Simulation summary

compound; space group; functional; result
Li₅Sr; P6/mmm, #191; DFT (PBEsol); "unit cell volume 157.6 Å³; number of atoms in the cell 6"
Li₃GeS₂; R3̄m, #166; DFT (r2SCAN); "unit cell volume (hexagonal axes) 640.4 Å³; number of atoms in the cell 36; volume per atom 17.79 Å³"